Calculated properties

Within PBEsol+DMFT, Ti4IrCu3 (space group P4mm) is found to have a γ_el of 14.904 mJ/(mol K²).

Pt5Ni4 (space group C2/m) was studied in PBEsol+DMFT, where its γ_el equals 64.107 mJ/(mol K²).

CaCrAl11 (space group C2/m) was studied in r2SCAN, where its convex hull distance ΔE_hull equals 30 meV per atom, its atomization energy per atom equals 3.58 eV per atom, its D(E_F) equals 0.37 per eV per atom, its bare Sommerfeld coefficient equals 11.4 mJ/(mol K²) and its crystal density equals 2.91 g cm⁻³.

CuAlTeSe (space group Cc) was studied in r2SCAN+rVV10, quasi-harmonic to first order, at constant pressure, with the electrons' part, if any, where its constant-pressure heat capacity C_p at 300 K computed with the r2SCAN functional equals 93.6 J/(mol K).